Calculated properties

According to r²SCAN, PtSrZn in P4/nmm, #129 has a phonon resistivity ρ_ph perpendicular to c at room temperature of 9.925 μΩ cm, a phonon-limited resistivity along the c axis at room temperature of 45.74 μΩ cm, an electron-phonon coupling constant λ of 0.131 and a 300 K electron mean free path of 23.14 nm.
At the GGA-PBEsol level, SSeTi4 in P-6m2, #187 (remark: doubtful) shows a phonon resistivity ρ_ph perpendicular to c at room temperature of 65.82 μΩ cm, a phonon-limited resistivity along the c axis at room temperature of 411.7 μΩ cm, an electron-phonon coupling constant λ of 0.184 and a 300 K electron mean free path of 4.038 nm.